DFT results

Q: What does revPBE+D3(BJ) give for Ga-I?
A: The unit cell volume (8 atoms) is 154.9 Å³ and the volume per atom is 19.37 Å³.

Task: estimate the MACE-MPA-0 (machine-learned potential) result for double perovskite Cs₂KInF₆.
Answer: unit cell volume 845.5 Å³ and number of atoms in the cell 40

Q: What does PBE give for WPtSi [Amm2, No. 38]?
A: The unit cell volume (24 atoms) is 360.2 Å³.

Q: What does r²SCAN give for MnPt₂ [I4/mmm, No. 139]?
A: The unit cell volume is 88.92 Å³ and the number of atoms in the cell is 6.

Task: estimate the r²SCAN result for ThCu₄Zn [P6₃mc, No. 186].
Answer: unit cell volume (Z = 2) 185.2 Å³

Task: estimate the r²SCAN result for CaRh₂GaSi [I4mm, No. 107].
Answer: unit cell volume 173.6 Å³, number of atoms in the cell 10 and volume per atom 17.36 Å³

Q: What does PBE give for Sr₂TiSnO₆ [Fm3̄m, No. 225]?
A: The unit cell volume (40 atoms) is 523.2 Å³ and the volume per atom is 13.08 Å³.

Q: What does r²SCAN give for Mg₅CuZn₄ [P4/mmm, No. 123]?
A: The unit cell volume is 168.8 Å³, the number of atoms in the cell is 10 and the volume per atom is 16.88 Å³.